At the r²SCAN with HSE06 band edges level, a manganese vacancy (VMn) in 2-MnP₄ in P1̄ (remark: further charges may be stable) shows a zero-phonon line energy E_ZPL for capture of a hole by the defect with charge -2 of 1.04 eV, a lattice relaxation energy for hole capture by the -2 charge state of 0.16 eV, a ⟨ħω⟩ (h⁺ capture, initial q = -2) of 38 meV, a lower bound on the HR factor for hole capture at charge -2 of 4.2, a classical energy barrier for hole capture by multiphonon emission at charge -2 of 1.24 eV and a free-to-bound emission peak (radiative hole capture, initial q = -2) of 0.88 eV.